Calculated properties

- Mg8AgZn2 in Immm: r²SCAN unscreened Drude plasma frequency ħω_p 5.93 eV, lowest of the three principal unscreened plasma energies 5.73 eV, lowest bulk plasmon energy 10.88 eV, plasmonic quality factor −ε1/ε2 at 633 nm 1.1, absorptance averaged over the solar spectrum in the opaque limit 22 %, VLT (10 nm film) 15 %
- Ti2NiCu3 in Fddd: r²SCAN unscreened Drude plasma frequency ħω_p 2.25 eV, lowest of the three principal unscreened plasma energies 1.69 eV, lowest bulk plasmon energy 14.27 eV, absorptance averaged over the solar spectrum in the opaque limit 41 %, VLT (10 nm film) 20 %, spectral width of the indefinite-permittivity range 0.00 eV
- LaPdCu4 in F-43m: r²SCAN unscreened Drude plasma frequency ħω_p 4.15 eV, lowest bulk plasmon energy 9.81 eV, absorptance averaged over the solar spectrum in the opaque limit 41 %, VLT (10 nm film) 26 %, ⟨ε2^inter⟩ (800–2500 nm) 37
- La8AgIn2 in Immm: r²SCAN unscreened Drude plasma frequency ħω_p 2.39 eV, lowest of the three principal unscreened plasma energies 2.27 eV, lowest bulk plasmon energy 10.49 eV, plasmonic quality factor −ε1/ε2 at 633 nm 0.39, absorptance averaged over the solar spectrum in the opaque limit 35 %, VLT (10 nm film) 22 %
- Au2Zn3 in P-3m1: r²SCAN unscreened Drude plasma frequency ħω_p 7.73 eV, lowest of the three principal unscreened plasma energies 7.25 eV, lowest bulk plasmon energy 10.65 eV, plasmonic quality factor −ε1/ε2 at 633 nm 0.36, absorptance averaged over the solar spectrum in the opaque limit 27 %, VLT (10 nm film) 25 %
- TiSnSe2 in P63/mmc: r²SCAN unscreened Drude plasma frequency ħω_p 4.04 eV, lowest of the three principal unscreened plasma energies 2.02 eV, lowest bulk plasmon energy 6.94 eV, absorptance averaged over the solar spectrum in the opaque limit 50 %, VLT (10 nm film) 37 %, spectral width of the indefinite-permittivity range 0.07 eV
- Rh3PdB2 in C2/m: r²SCAN unscreened Drude plasma frequency ħω_p 3.88 eV, lowest of the three principal unscreened plasma energies 3.54 eV, lowest bulk plasmon energy 19.81 eV, plasmonic quality factor −ε1/ε2 at 633 nm 0.39, absorptance averaged over the solar spectrum in the opaque limit 37 %, VLT (10 nm film) 27 %
- Y8As3PTe3 in R-3m: r2SCAN+rVV10 unscreened Drude plasma frequency ħω_p 2.72 eV, lowest of the three principal unscreened plasma energies 2.11 eV, lowest bulk plasmon energy 15.93 eV, absorptance averaged over the solar spectrum in the opaque limit 61 %, VLT (10 nm film) 61 %, spectral width of the indefinite-permittivity range 0.00 eV
- YSnS in P4/nmm: r²SCAN unscreened Drude plasma frequency ħω_p 5.41 eV, lowest of the three principal unscreened plasma energies 1.87 eV, lowest bulk plasmon energy 16.30 eV, absorptance averaged over the solar spectrum in the opaque limit 48 %, spectral width of the indefinite-permittivity range 0.74 eV
- Y3RhIr2Zn3 in P-62m: r²SCAN unscreened Drude plasma frequency ħω_p 3.79 eV, lowest of the three principal unscreened plasma energies 3.64 eV, lowest bulk plasmon energy 13.96 eV, plasmonic quality factor −ε1/ε2 at 633 nm 0.10, absorptance averaged over the solar spectrum in the opaque limit 39 %, VLT (10 nm film) 21 %
- YMg2Ga in P4/mmm: r²SCAN unscreened Drude plasma frequency ħω_p 4.90 eV, lowest of the three principal unscreened plasma energies 4.17 eV, lowest bulk plasmon energy 12.85 eV, absorptance averaged over the solar spectrum in the opaque limit 38 %, VLT (10 nm film) 20 %, spectral width of the indefinite-permittivity range 0.00 eV
- Ti3AuC in Cmcm: r²SCAN unscreened Drude plasma frequency ħω_p 2.99 eV, lowest of the three principal unscreened plasma energies 1.73 eV, lowest bulk plasmon energy 14.23 eV, plasmonic quality factor −ε1/ε2 at 633 nm 0.07, absorptance averaged over the solar spectrum in the opaque limit 45 %, VLT (10 nm film) 29 %